First-principles data

| Formula | Symmetry | Functional | Formation energy [eV atom⁻¹] |
|---|---|---|---|
| V5Ga3 | I-4m2 | r²SCAN | -0.23 |
| Ba6Ge25 | P4132 | r²SCAN | -0.32 |
| Cr2NiB2 | Immm | r²SCAN | -0.34 |
| Ga2Ge3N4 | P1 | r²SCAN | -0.18 |
| Ni2VTe2 | P4mm | r²SCAN | -0.20 |
| BaCu2Ag | R-3m | r²SCAN | -0.05 |
| HoRhIn | P-62m | r²SCAN | -0.86 |
| CuCdPu2O8 | Cmmm | r²SCAN+U | -2.04 |